Calculated properties

According to SOGGA11, W2RuAl (No. 65) (remark: doubtful) has an average Fermi velocity of 3.735 10⁵ m/s. According to rMS-RPBEl, VAgAl2 (No. 123) (remark: doubtful) has an average Fermi velocity of 3.882 10⁵ m/s.